Simulation summary

Q: What does r2SCAN give for Na2Hg3SnBi4 in Cm?
A: The Q_LSP (−ε′/ε″) at 633 nm is 0.00, the reflectance at 633 nm is 52 %, the T_vis (daylight, 10 nm thick film) is 19 % and the absolute reflectance anisotropy between polarizations at 633 nm is 7 points.

Task: estimate the r2SCAN+rVV10 result for AlCa₂ISi in R3m, rhombohedral.
Answer: Q_LSP (−ε′/ε″) at 633 nm 0.00 and reflectance at 633 nm 30 %

Task: estimate the r2SCAN result for Na2IrO3 in C2/m.
Answer: Q_LSP (−ε′/ε″) at 633 nm 0.00, reflectance at 633 nm 10 %, T_vis (daylight, 10 nm thick film) 95 %, absolute reflectance anisotropy between polarizations at 633 nm 5 points, imaginary part of the interband dielectric function averaged over 800–2500 nm 6.6 and volume-normalized absorption cross-section of a small spherical particle in water, averaged over λ = 700–1350 nm 11.0 μm² per μm³